Simulation summary

tetragonal rhodium monoboride in I4₁md by DFT-r2SCAN → net magnetic moment per formula unit 0.00 μB
AcIrSi in I41md by DFT-r2SCAN → net moment 0.00 μB/formula unit
SrCoTeO5 in C2/c by r2SCAN+rVV10 (remark: other calculations of this phase find no net moment) → total magnetic moment per formula unit 3.00 μB
orthorhombic InPtTe in Pbca by r2SCAN+rVV10 → total magnetic moment 0.00 μB per formula unit
tetragonal Al₃Os₄Fe in P4/mmm by DFT-r2SCAN → magnetic moment 0.00 μB per formula unit
Mo5Cr11 in Pm by DFT (LDA) → total spin moment per formula unit 0.00 μB
orthorhombic Co₄Si₃ in Pnma by DFT-r2SCAN → total spin moment 2.93 μB/formula unit
TiS2 in P-3m1 by DFT-r2SCAN → total magnetic moment per formula unit 0.00 μB
orthorhombic CdPd₂Ca₂ in Immm by r2SCAN+rVV10 → magnetic moment 0.00 μB/formula unit
orthorhombic Ga₂NbTiHf₂ in Pmc2₁ by DFT-r2SCAN → magnetic moment per formula unit 0.00 μB
MoGa2B in Cmcm by DFT-r2SCAN → net moment per formula unit 0.00 μB
tetragonal Co₂ScBaO₅ in P4/nmm by PBE+U (remark: another spin order may be lower) → total magnetic moment per formula unit 1.00 μB
cubic RuScSr₂O₆ in Fm-3m by WC (remark: not the ground state) → total magnetic moment per formula unit 2.35 μB
orthorhombic NiCs₂Sb₂ in Cmcm by DFT-r2SCAN → total magnetic moment 0.00 μB/formula unit
orthorhombic Mn₂BaNP in Cmcm by WC (remark: not the ground state) → total magnetic moment per formula unit 2.72 μB
Rb32HfTi7O32 in P1 by r2SCANh → magnetic moment 0.00 μB/formula unit
monoclinic mercury selenide in Pm by r2SCAN+rVV10 → net moment per formula unit 0.00 μB
tetragonal MoLa₂O₆ in I-42m by DFT-HSE06 → total spin moment 0.00 μB per formula unit
Cu3AsP in P42/nmc by r2SCAN+rVV10 → net moment 0.00 μB/formula unit
orthorhombic CoCeRbS₃ in Cmcm by r2SCAN+rVV10 → net magnetic moment 2.00 μB per formula unit
triclinic Ca₄Ni₄CrO₂₈P₇ in P1 by r2SCAN+U (remark: the magnetic order is undecided) → total magnetic moment 3.00 μB/formula unit
tetragonal chromium(II) sulfide in I4/mmm by r2SCAN+rVV10 → net moment 0.00 μB per formula unit
orthorhombic Zn₃IrBa in Imma by DFT-r2SCAN → net moment 0.00 μB per formula unit
monoclinic Zr₂MgNaF₁₁ in C2/m by DFT-r2SCAN → magnetic moment 0.00 μB/formula unit